First-principles data

According to DFT-HSE06, orthorhombic RbLiO (Pnma) has an electronic permittivity of 2.83, a refractive index of 1.68, a birefringence of 0.098, a reflectance below the gap of 0.065 and an electronic polarisability of 4.57 Å³ per formula unit.